Calculated properties

Rb2CaZn2Se2S2 in Cm
functional: HSE
conventional cell volume (Z = 2): 488.3 Å³

CsIBr6 in R-3
functional: DFT-LDA
conventional cell volume (hexagonal axes): 753.7 Å³
number of formula units Z: 3
volume per atom: 31.40 Å³

W4Se7S in Cm
functional: rev-vdW-DF2
conventional cell volume (24 atoms): 487.0 Å³
volume per atom: 20.29 Å³

Sn2PbSeTe2 in P-3m1
functional: PET-OMAD-S (machine-learned potential)
conventional cell volume (6 atoms): 180.5 Å³
volume per atom: 30.09 Å³

LaAgPt2Zn2 in Cccm
functional: SevenNet-0 (machine-learned potential)
conventional cell volume: 454.3 Å³
number of atoms in the cell: 24

La2Rh4GaAl3 in P-4m2
functional: HSE
conventional cell volume (10 atoms): 187.1 Å³
volume per atom: 18.71 Å³

CdSn2As2 in R-3m
functional: r2SCAN+rVV10
conventional cell volume (hexagonal axes): 740.7 Å³
number of atoms in the cell: 30

LaAuOS in P4/nmm
functional: PET-OMAD-S (machine-learned potential)
conventional cell volume: 145.2 Å³
number of atoms in the cell: 8

In2Ga2AlAs5 in I-4m2
functional: HSE
conventional cell volume: 500.8 Å³
number of atoms in the cell: 20
volume per atom: 25.04 Å³

Li2TaNbO6 in R3
functional: PET-OMat-S+D3(BJ) (machine-learned potential)
conventional cell volume (hexagonal axes): 318.8 Å³
number of formula units Z: 3

VPd2Au in P4/mmm
functional: GGA-PBEsol
conventional cell volume: 58.73 Å³
number of atoms in the cell: 4
volume per atom: 14.68 Å³

TiZrO4 in R-3m
functional: SevenNet-0+D3(BJ) (machine-learned potential)
conventional cell volume (hexagonal axes): 368.2 Å³
number of formula units Z: 6

V5O11 in P-1
functional: r²SCAN
conventional cell volume: 201.4 Å³
number of atoms in the cell: 16

CsGaSe2 in I-4m2
functional: r2SCAN+rVV10
conventional cell volume (Z = 2): 232.4 Å³
volume per atom: 29.05 Å³

LuAl2SbTe6 in Pm
functional: r2SCAN+D3
conventional cell volume (20 atoms): 653.8 Å³

Ca2YS3 in P-3m1
functional: GGA-PBEsol
conventional cell volume (6 atoms): 128.7 Å³